Computed values

rhombohedral Ni2FeNbO6 (space group R3, no. 146), evaluated at temperature T = 300 K / r2SCAN+U / frequency below which heat is carried in 100 nm grains (50%) 100 cm-1 / frequency below which heat is carried in 100 nm grains (90%) 213 cm-1
cubic NiGaCr4S8 (space group F-43m, no. 216), evaluated at temperature T = 300 K / DFT-r2SCAN / frequency below which heat is carried in 100 nm grains (50%) 88 cm-1 / frequency below which heat is carried in 100 nm grains (90%) 183 cm-1
MgCdS2 (space group P-4m2), at 300 K / DFT-r2SCAN / frequency below which heat is carried in 100 nm grains (50%) 72 cm-1 / frequency below which heat is carried in 100 nm grains (90%) 172 cm-1
monoclinic K3BaCu7S6 (space group C2/m, no. 12), evaluated at temperature T = 300 K / DFT-r2SCAN / frequency below which heat is carried in 100 nm grains (50%) 36 cm-1 / frequency below which heat is carried in 100 nm grains (90%) 90 cm-1
rhombohedral Ca3FeRhO6 (space group R-3c, no. 167), evaluated at temperature T = 300 K / r2SCAN+U / frequency below which heat is carried in 100 nm grains (50%) 100 cm-1 / frequency below which heat is carried in 100 nm grains (90%) 286 cm-1
tetragonal AgCu2TaSe4 (space group P-42m, no. 111), evaluated at temperature T = 300 K / r2SCAN+rVV10 / frequency below which heat is carried in 100 nm grains (50%) 34 cm-1 / frequency below which heat is carried in 100 nm grains (90%) 63 cm-1
LiFe(PO4)(OH) (space group P-1), at 600 K / r2SCAN+U / frequency below which heat is carried in 100 nm grains (50%) 89 cm-1 / frequency below which heat is carried in 100 nm grains (90%) 203 cm-1
Ba3In2As4 (space group C2/m), at 300 K / r2SCAN+rVV10 / frequency below which heat is carried in 100 nm grains (50%) 44 cm-1 / frequency below which heat is carried in 100 nm grains (90%) 101 cm-1
Cu2TiSe3 (space group C2/m), at 300 K / DFT-r2SCAN / frequency below which heat is carried in 100 nm grains (50%) 41 cm-1 / frequency below which heat is carried in 100 nm grains (90%) 115 cm-1
beta-BaV2(P2O7)2, evaluated at temperature T = 600 K / r2SCAN+U / frequency below which heat is carried in 100 nm grains (50%) 93 cm-1 / frequency below which heat is carried in 100 nm grains (90%) 379 cm-1
monoclinic BaMnB2O5 (space group P2_1/c, no. 14), evaluated at temperature T = 300 K / r2SCAN+U / frequency below which heat is carried in 100 nm grains (50%) 52 cm-1 / frequency below which heat is carried in 100 nm grains (90%) 153 cm-1
orthorhombic Al2Te2Se (space group Imm2, no. 44), evaluated at temperature T = 600 K / r2SCAN+rVV10 / frequency below which heat is carried in 100 nm grains (50%) 49 cm-1 / frequency below which heat is carried in 100 nm grains (90%) 99 cm-1